First-principles data

C₁₆H₁₁NOS [Cc, No. 9]
functional: r2SCAN+rVV10
volume of the conventional unit cell (120 atoms): 1204 Å³

AlYZn [P6₃/mmc, No. 194]
functional: r2SCAN+SOC
unit cell volume (12 atoms): 247.1 Å³

C₃CrSi₃Ta₅ [Cm, No. 8]
functional: SevenNet-0 (machine-learned potential)
unit cell volume (24 atoms): 327.2 Å³

rock-salt ytterbium monosulfide
functional: LAK
unit cell volume (Z = 4): 178.7 Å³